DFT results

Q: What does r2SCAN give for hexagonal Ba₂SrF₆ in P6̄2m?
A: The volume of the conventional unit cell (Z = 1) is 148.7 Å³.

Q: What does PBEsol give for GaAlAs2 in P3m1?
A: The volume of the conventional unit cell is 273.8 Å³ and the number of formula units Z is 3.

Task: estimate the r2SCAN result for orthorhombic Ag₁₂Al₅B in Amm2.
Answer: volume of the conventional unit cell 581.8 Å³ and number of formula units Z 2

Task: estimate the r²SCAN+rVV10 result for NiTeS in P21.
Answer: volume of the conventional unit cell (6 atoms) 119.9 Å³ and volume per atom 19.99 Å³